Calculated properties

When monoclinic Ru2NbTi (C2/m, monoclinic) is calculated with PBEsol, the volume of the unit cell (Z = 2) is 118.6 Å³. When trigonal Hf6CO2 (P-31m, trigonal) is calculated with PET-MAD-S 1.6 (machine-learned potential), the volume of the unit cell is 139.1 Å³ and the number of formula units Z is 1. We ran PET-OMAD-S (machine-learned potential) on A15 V3Sb and found that its volume of the unit cell is 115.6 Å³ and its number of formula units Z is 2. We ran r²SCAN+U+rVV10 on monoclinic NiBa2Br6 (P21/c, monoclinic) and found that its volume of the unit cell (Z = 2) is 554.6 Å³ and its volume per atom is 30.81 Å³.